Computed values

r2SCAN+rVV10 predicts that orthorhombic CdTbRbTe3 in Cmcm has a unit-cell volume (24 atoms) of 843.8 Å³ and a volume per atom of 35.16 Å³. PBEsol predicts that monoclinic InFe2Y2 in P2/m has a unit-cell volume of 100.2 Å³ and a number of formula units Z of 1. EAM (force field) gives tetragonal Pt3Fe2W in P4/mmm a unit-cell volume of 84.25 Å³ and a number of atoms in the cell of 6. r2SCAN predicts that orthorhombic GaScO3 in Pnma has a unit-cell volume (20 atoms) of 200.2 Å³. HSE06 predicts that tetragonal Au2SrBaS2F2 in P4mm has a unit-cell volume of 158.8 Å³ and a number of formula units Z of 1. PET-OMAD-S (machine-learned potential) predicts that LaYSn6 in Fm-3m has a unit-cell volume (32 atoms) of 828.4 Å³. PET-OMat-S (machine-learned potential) predicts that cubic Ca3AsBr3 in Pm-3m has a unit-cell volume of 212.1 Å³, a number of formula units Z of 1 and a volume per atom of 30.31 Å³. HSE06 predicts that MgB4 in Pnma has a unit-cell volume of 176.5 Å³ and a number of formula units Z of 4. SevenNet-0+D3(BJ) (machine-learned potential) gives monoclinic ordered In0.25Ga0.75Te0.25Se0.5S0.25 in Cm a unit-cell volume of 424.9 Å³ and a number of atoms in the cell of 16. HSE06 gives trigonal NaK2Cl3 in P-3m1 a unit-cell volume of 171.7 Å³, a number of atoms in the cell of 6 and a volume per atom of 28.61 Å³. PBE+D3(BJ) gives monoclinic SnHfS4 in C2/m a unit-cell volume (Z = 2) of 267.3 Å³. PET-MAD-S 1.6+D3(BJ) (machine-learned potential) gives rhombohedral Ti3La4O12 in R-3 a unit-cell volume (hexagonal axes, Z = 3) of 691.4 Å³ and a volume per atom of 12.13 Å³.